Calculated properties

1. orthorhombic manganese chromium molybdenum oxide MnCr2MoO8 in Cmmm: r2SCAN+U net magnetization 0.75 μB/atom
2. BiCu23GaAs7S32 in P-42m: r2SCANh net magnetization 0.00 μB/atom
3. orthorhombic W-Mn-Ir compound WMnIr2 in Pmma: r2SCAN net magnetization 0.00 μB/atom
4. tetragonal Lu-Zr-Hg-Tl compound LuZrHgTl5 in P4/mmm: r2SCAN net magnetization 0.00 μB/atom
5. tetragonal Mg-Gd-Cu compound Mg2GdCu in I4/mmm, on the lattice of Mg2GdAg: LDA (VWN) net magnetization 0.00 μB/atom
6. monoclinic OsICl6 in C2/m: r2SCAN+rVV10 net magnetization 0.00 μB/atom
7. monoclinic rubidium neptunium plutonium sulfide Rb3NpPu2S6 in C2/m: r2SCAN+rVV10 net magnetization 1.17 μB/atom
8. tetragonal niobium vanadium gold nitride Nb2VAuN in P4/mmm: r2SCAN net magnetization 0.00 μB/atom